Computed values

monoclinic TcBr3Cl (Cc) | r2SCAN+rVV10 | hole mass (at 12° from the normal to the bc plane) 5.4 m_e | hole mass (along b) 5.4 m_e | hole mass (at 12° from c) 8.7 m_e
orthorhombic FeTi3 (Immm) | r²SCAN | bulk modulus 120 GPa
CaSc2O4 (100) on a hexagonal MoTe2 (0001) substrate | r2SCAN+rVV10 with HSE06 band edges | valence offset (film less substrate) -0.365 eV | conduction offset (film less substrate) 3.62 eV
orthorhombic VCuK2Te4 (Fddd) | r2SCAN+rVV10 | energy of formation -0.70 eV/atom
orthorhombic CuSeO4 (C222_1) | r2SCAN shifted to the HSE06 gap | onset of direct absorption at 1 per μm 3.92 eV | theoretical onset above band gap 0.14 eV | onset of direct absorption at 10 per μm 4.15 eV | direct absorption at 589 nm 0.00 per μm | efficiency of an ideal solar cell 0.5 μm thick by direct absorption 0.1 %
tetragonal CrFeMgO4 (P4_122), 300 K | r2SCAN+U | lattice thermal conductivity (a) 34 W/(m K) | lattice thermal conductivity (b) 34 W/(m K) | lattice thermal conductivity (c) 35 W/(m K)
SrLa2Se2F4 (I4/mmm), on the lattice of SrLa2S2F4 | GGA-PBEsol (remark: without LO-TO splitting) | top optical phonon 396 cm-1
triclinic Cu3Ba2F12 (P-1) | HSE | electronic permittivity 15.1 | refractive index 3.89 | birefringence 4.609 | reflectance below the gap 0.349 | electronic polarisability 43.9 Å³ per formula unit